DFT results

| formula | space group | method | result |
|---|---|---|---|
| AuSrO2 | Cmmm | MACE-MPA-0 (machine-learned potential) | volume of the conventional unit cell (Z = 4) 257.6 Å³; volume per atom 16.10 Å³ |
| WCs2O4 | C2/m | DFT-HSE06 | unit-cell volume (28 atoms) 673.7 Å³; volume per atom 24.06 Å³ |
| MgBaSbH | P3m1 | DFT-PBEsol | unit cell volume (4 atoms) 97.73 Å³ |
| ordered Ge0.25Si0.75 | R3m | DFT-PBE | cell volume (hexagonal axes, 24 atoms) 508.2 Å³; volume per atom 21.18 Å³ |
| V3IrO6 | R3m | DFT-PBE | unit-cell volume (hexagonal axes, 30 atoms) 632.3 Å³; volume per atom 21.08 Å³ |
| defect chalcopyrite CdAl2Se4 | I-4 | DFT-PBEsol | conventional cell volume (Z = 2) 353.5 Å³; volume per atom 25.25 Å³ |
| Y3GaAl2N6 | P3m1 | MACE-MPA-0 (machine-learned potential) | volume of the conventional unit cell (12 atoms) 175.5 Å³; volume per atom 14.62 Å³ |
| Ag2LiAsTeSe3 | P1 | DFT-HSE06 | unit cell volume (8 atoms) 212.4 Å³ |
| alpha-UNa2O4 | - | DFT-PBEsol | unit cell volume (Z = 2) 193.8 Å³; volume per atom 13.84 Å³ |
| NiLi2TeO6 | P-31c | r2SCAN+rVV10 | conventional cell volume 195.4 Å³; number of atoms in the cell 20 |
| ordered Hf0.5Zr0.5O2 | P-4m2 | DFT (LDA) | unit cell volume (6 atoms) 64.14 Å³; volume per atom 10.69 Å³ |
| ordered Sn0.25Ge1.75Pb | Cm | DFT-PBEsol | volume of the unit cell 704.5 Å³; number of atoms in the cell 24; volume per atom 29.35 Å³ |
| NiPdSi2 | P2_1/m | DFT (LDA) | unit-cell volume 103.8 Å³; number of atoms in the cell 8; volume per atom 12.98 Å³ |
| InAlS3 | R32 | PBE+D3 | unit cell volume (hexagonal axes) 591.9 Å³; number of atoms in the cell 30 |
| ZnPtNbLi | F-43m | PET-OMat-S (machine-learned potential) | conventional cell volume 238.2 Å³; number of atoms in the cell 16 |
| TlAu2Y | Fm-3m | DFT-PBEsol | volume of the unit cell (Z = 4) 336.8 Å³ |